Sn2Ge2SSe7 [P3m1], neutral Ge on the Se site (Ge_{Se}) (site 1 of 7), 36-atom cell, from the pure elements | MACE-MPA-0+D3(BJ) (machine-learned potential) (remark: doubtful: a label or description may not fit the structure that was computed) | defect formation energy 0.3 eV
FeThBr6 [C2/c] | r2SCAN+U+rVV10 | computed E_g (direct) 3.03 eV | computed band-gap energy (incl. SOC) 3.01 eV